Compound & Space group & Theory & Molar heat capacity at constant volume at 50 K [J/(mol K)] & Molar heat capacity at constant volume at 100 K [J/(mol K)] & Molar heat capacity at constant volume at 200 K [J/(mol K)] & Molar heat capacity at constant volume at 298 K [J/(mol K)] & Molar heat capacity at constant volume at 600 K [J/(mol K)] & Molar heat capacity at constant volume at 1000 K [J/(mol K)] \\
\hline
Ti3Si & P42/n & DFT (r2SCAN) & 13.2 & 45.2 & 78.0 & 88.8 & 96.8 & 98.8 \\
KAlP$_4$O$_{12}$ & C2/m, No. 12 & DFT (r2SCAN) & 45 & 110 & 211 & 277 & 378 & 419 \\
Na$_2$P$_2$S$_6$ & P2$_1$/m, No. 11 & DFT (r2SCAN) & 70 & 130 & 189 & 214 & 239 & 245 \\
BaMnSbF & P4/nmm, No. 129 & r2SCAN+rVV10 & 35.6 & 68.8 & 89.6 & 95.2 & 98.4 & 99.2 \\